Simulation summary

InAlGa2O6 [R3, rhombohedral]; SevenNet-0 (machine-learned potential); volume of the unit cell (hexagonal axes): 312.1 Å³; number of formula units Z: 3; volume per atom: 10.40 Å³
CdSiAs2 [Cm]; GGA-PBEsol; volume of the conventional unit cell: 196.3 Å³; number of atoms in the cell: 8
TiHfO2S2 [Cmmm, orthorhombic]; GGA-PBE; volume of the conventional unit cell (12 atoms): 187.5 Å³; volume per atom: 15.63 Å³
Sn3WS5 [Pc]; HSE06+D3; cell volume V (Z = 4): 767.5 Å³
Te2O2SeS [Pm]; rev-vdW-DF2 (remark: doubtful: it relaxed to a cell whose proportions differ from the given one's by over 8%); unit-cell volume (6 atoms): 114.6 Å³
Ta3Al [Pm-3n]; r²SCAN; unit cell volume (Z = 2): 139.0 Å³
BiIn2Cu3 [Amm2, orthorhombic]; PET-OMAD-S (machine-learned potential); volume of the unit cell (Z = 2): 227.3 Å³
NiFe2Hf3 [P4/mmm, tetragonal]; BLYP; unit-cell volume (Z = 1): 97.20 Å³; volume per atom: 16.20 Å³
Ga2CrMn3 [Amm2, orthorhombic]; MACE-MPA-0 (machine-learned potential); unit cell volume (12 atoms): 149.4 Å³; volume per atom: 12.45 Å³
layered hexagonal ScN; MACE-MPA-0 (machine-learned potential); volume of the unit cell: 53.54 Å³; number of formula units Z: 2
Cd2Hg2S3Se [Amm2]; PET-MAD-S 1.6 (machine-learned potential); cell volume (16 atoms): 426.1 Å³; volume per atom: 26.63 Å³
GaZn2La3 [P4/mmm, tetragonal]; r²SCAN+SOC; unit-cell volume (6 atoms): 159.7 Å³
Na6MgCH4I8 [Imm2, orthorhombic]; r²SCAN; conventional cell volume: 1156 Å³; number of formula units Z: 2; volume per atom: 28.89 Å³
Nb3TiCN3 [P4/mmm, tetragonal]; GGA-PBEsol; unit cell volume (8 atoms): 82.87 Å³; volume per atom: 10.36 Å³
Li2LuYO4 [I-4m2]; r²SCAN; cell volume: 196.8 Å³; number of atoms in the cell: 16
Cr2TiMo3V6 [Immm, orthorhombic]; r²SCAN+rVV10; unit cell volume: 326.6 Å³; number of formula units Z: 2
WZr2S2Se4 [P3m1, trigonal]; r²SCAN+rVV10; unit-cell volume: 205.7 Å³; number of atoms in the cell: 9
SnZrSe4 [P2/m, monoclinic]; LDA; cell volume: 146.2 Å³; number of atoms in the cell: 6; volume per atom: 24.37 Å³
NiPd3S4 [P42/m, tetragonal]; GGA-PBEsol; conventional cell volume (Z = 2): 259.9 Å³
La2GaAlSe6 [C2/m]; MACE-MPA-0 (machine-learned potential) (remark: doubtful: it relaxed to a cell whose proportions differ from the given one's by over 8%); unit cell volume: 509.6 Å³; number of atoms in the cell: 20
RuOsMg2O8 [P2, monoclinic]; r²SCAN; unit cell volume: 129.4 Å³; number of formula units Z: 1; volume per atom: 10.78 Å³
ScGe3As5 [R3m]; r²SCAN+rVV10; volume of the unit cell (hexagonal axes, Z = 6): 1228 Å³; volume per atom: 22.74 Å³
VF5 [P-4, tetragonal]; r²SCAN+rVV10; conventional cell volume (Z = 12): 2139 Å³
LiSb2Te4 [R-3m, rhombohedral]; r²SCAN+D4; cell volume (hexagonal axes): 630.2 Å³; number of formula units Z: 3
Ca2CuInS4 [I-42m]; vdW-DF; conventional cell volume (16 atoms): 446.6 Å³; volume per atom: 27.91 Å³
Ti4FeMgO10 [Amm2, orthorhombic]; HSE; cell volume (32 atoms): 363.8 Å³
FeGa2BiO6 [R3, rhombohedral]; GGA-PBEsol (remark: not the ground state); conventional cell volume (hexagonal axes, 30 atoms): 330.9 Å³; volume per atom: 11.03 Å³
TaScSr2O6 [Pmm2, orthorhombic]; LDA (remark: doubtful); volume of the unit cell: 127.9 Å³; number of atoms in the cell: 10
GeTi2O6 [C222, orthorhombic]; GGA-PBE; unit cell volume (Z = 2): 345.7 Å³
MnNi2Se3 [P21/m, monoclinic]; r²SCAN+rVV10; cell volume V (Z = 2): 226.4 Å³; volume per atom: 18.87 Å³
Sm3SbO3 [C2/m, monoclinic]; PET-OMat-S (machine-learned potential); cell volume V: 568.0 Å³; number of formula units Z: 4; volume per atom: 20.29 Å³
SnAgF6 [P-1, triclinic]; HSEsol; unit cell volume: 122.2 Å³; number of formula units Z: 1; volume per atom: 15.28 Å³